Ba$_{2}$Pd$_{3}$AgSb$_{4}$ [P$\bar{4}$m2]; r²SCAN+rVV10; states at the Fermi level 0.43 per eV per atom
HfNi$_{2}$P$_{2}$ [P$\bar{3}$m1]; DFT-r2SCAN; resistivity times mean free path along worst axis 15.2 ×10⁻¹⁶ Ω m²
Y2Rh2Si3 [Cmcm]; DFT-r2SCAN; permittivity at 633 nm (ε1) -2.1; permittivity at 633 nm (ε2) 16
Ba$_{5}$Sr$_{6}$Ca [Immm]; DFT-r2SCAN; plasma frequency 1.53 eV; rms Fermi velocity 2.71 ×10⁵ m/s; lowest plasma frequency 1.35 eV; highest plasma frequency 1.81 eV
Sr$_{2}$OIF [Cmme]; r²SCAN+rVV10 shifted to the HSE06 gap; refractive index at long wavelengths 1.84; electronic permittivity 3.37; refractive index at 589 nm 1.87; birefringence at long wavelengths 0.064; birefringence at 589 nm 0.073; Abbe number 30
Sr2Au7Sb [P-4m2]; DFT-r2SCAN; mean interband ε2 from 800 to 2500 nm 33
Cs$_{2}$Rb$_{2}$TeHI [Imm2]; DFT-HSE06; volume 45.3 Å³ per atom
IrSn$_{2}$ [P4$_{2}$/mnm]; rSCAN (remark: doubtful: it includes the strain energy of another functional's geometry); energy relative to the Fm-3m structure 82.42 meV/atom
Ag$_{2}$GaSe$_{3}$ [Cc]; r²SCAN+rVV10; elastic constant (C46) -2.6 GPa
Mg$_{5}$RhAg [P4/mmm]; optB86b-vdW; density of states within about 0.4 eV of the Fermi level 0.409 states/eV per atom
Fe$_{4}$Co$_{8}$GaSi$_{3}$ [R$\bar{3}$m]; DFT-r2SCAN; calculated band gap 0.00 eV
CaV3O8 [C2/m]; GW (G0W0 from r²SCAN); calculated band gap 1.53 eV